With r²SCAN, we obtain for Nb₃C₂ in Immm, orthorhombic a surface energy of the most stable facet and termination in the C-rich limit of 2.19 J/m2 and a work function of the most stable termination of the lowest-energy surface in the C-rich limit of 4.02 eV.